| Crystal | Space group | Case | Method | Result |
|---|---|---|---|---|
| antiperovskite La<sub>3</sub>InO | Pm-3m | at 1 GPa | r2SCAN meta-GGA | lowest optical phonon at the zone centre (negative if imaginary) 89.02 cm⁻¹ |
| ordered Mg<sub>2.5</sub>Cd<sub>0.5</sub>Pt<sub>2</sub>Au | I4/mmm | at 15 GPa | MACE-MPA-0 (machine-learned potential) | lowest optical phonon at the zone centre (negative if imaginary) 70.40 cm⁻¹ |
| B7P2As3Sb2 | R3m | - | r2SCAN meta-GGA | lowest optical phonon at the zone centre (negative if imaginary) 67.47 cm⁻¹; mean lattice thermal conductivity at 300 K 157.6 W/(m K); lattice thermal conductivity across the c axis at 300 K 212.8 W/(m K); mean lattice thermal conductivity at 300 K with a single isotope of each element 180.3 W/(m K) |
| ordered CoPSe<sub>0.25</sub>S<sub>0.75</sub> | R3 | - | r2SCAN meta-GGA | lowest optical phonon at the zone centre (negative if imaginary) 186.2 cm⁻¹; mean electronic relative permittivity 17.59; long-wavelength refractive index (mean over directions) 4.194 |